1. BeTe(110) (F-43m)/AlAs(110) (F-43m) heterojunction: r2SCAN+rVV10 valence band offset of BeTe with respect to AlAs 0.31 eV
2. Cu₂ZnSiTe₄(110) (I-42m)/CaZrO₃(001) (Pnma) heterojunction: r2SCAN+rVV10 with HSE06 band edges valence band offset of Cu₂ZnSiTe₄ with respect to CaZrO₃ 2.70 eV, conduction band offset of Cu₂ZnSiTe₄ with respect to CaZrO₃ -2.05 eV
3. WS₂(0001) (P6₃/mmc)/GaSe(0001) (P6₃/mmc) heterojunction: r2SCAN+rVV10 with HSE06 band edges valence band offset of WS₂ with respect to GaSe -0.116 eV, conduction band offset of WS₂ with respect to GaSe -0.405 eV
4. RbF(100) (Fm-3m)/PbSe(100) (Fm-3m) heterojunction: r2SCAN+rVV10 with HSE06 band edges valence band offset of RbF with respect to PbSe -4.07 eV, conduction band offset of RbF with respect to PbSe 3.36 eV
5. P63mc ZnO(10-10) on 4H SiC(11-20): r2SCAN+rVV10 (remark: this method missed its lab check) valence band offset of ZnO with respect to SiC -1.39 eV, conduction band offset of ZnO with respect to SiC -2.78 eV
6. ZnSnP₂(110) (I-42d)/ZnSnAs₂(110) (I-42d) heterojunction: HSE06 (remark: not checked against measurements) valence band offset of ZnSnP₂ with respect to ZnSnAs₂ -0.45 eV, conduction band offset of ZnSnP₂ with respect to ZnSnAs₂ 0.61 eV
7. SrZnO₂(100) (Pnma)/AlGa₃N₄(010) (Cm) [wurtzite (11-20)] heterojunction: r2SCAN+rVV10 with HSE06 band edges valence band offset of SrZnO₂ with respect to AlGa₃N₄ -0.38 eV, conduction band offset of SrZnO₂ with respect to AlGa₃N₄ -0.26 eV
8. SrF₂(110) (Fm-3m)/BaSnO₃(110) (Pm-3m) heterojunction: r2SCAN+rVV10 with HSE06 band edges valence band offset of SrF₂ with respect to BaSnO₃ -2.13 eV, conduction band offset of SrF₂ with respect to BaSnO₃ 4.35 eV